Simulation summary

We ran r²SCAN+rVV10 on a (311)-oriented surface of YB12 (yttrium dodecaboride) (Fm-3m) and found that its surface energy is 3.26 J/m².
When AgGaTeSe (I212121) is calculated with HSE06 + spin-orbit coupling, the undoped Seebeck coefficient with scattering by density of states (600 K) is -988 μV/K and the undoped Seebeck coefficient with scattering by density of states (900 K) is -663 μV/K.